rhombohedral Sb$_{4}$Se$_{3}$ (R$\bar{3}$m, No. 166), uniaxial strain ∥ [1$\bar{1}$00]: +2% by rVV10 → frequency of the lowest Γ-point optical mode (negative values denote imaginary frequencies) 26.99 1/cm
hexagonal CY$_{2}$Zn (P6$_{3}$/mmc, No. 194) by PBEsol → frequency of the lowest Γ-point optical mode (negative values denote imaginary frequencies) 35.93 1/cm
hexagonal PtS$_{2}$Se$_{2}$Sn (P$\bar{6}$m2, No. 187) by rVV10 → frequency of the lowest Γ-point optical mode (negative values denote imaginary frequencies) -41.88 1/cm
hexagonal CuGeZr (P6$_{3}$/mmc, No. 194) by PET-OMat-S (machine-learned potential) → frequency of the lowest Γ-point optical mode (negative values denote imaginary frequencies) 73.65 1/cm
SrPdSb (P-6m2) by MACE-MPA-0 (machine-learned potential) → frequency of the lowest Γ-point optical mode (negative values denote imaginary frequencies) 71.64 1/cm
triclinic Cl$_{4}$OW (P$\bar{1}$, No. 2) by r²SCAN+D3(BJ) → frequency of the lowest Γ-point optical mode (negative values denote imaginary frequencies) 38.12 1/cm
rhombohedral ordered In$_{0.2}$Ga$_{0.6}$Al$_{0.2}$Sb (R3m, No. 160), (0001) in-plane biaxial strain of +2%, no out-of-plane cell relaxation by PBEsol → frequency of the lowest Γ-point optical mode (negative values denote imaginary frequencies) 29.87 1/cm
WRu5Si4 (P4/mmm) by PBEsol → frequency of the lowest Γ-point optical mode (negative values denote imaginary frequencies) 47.04 1/cm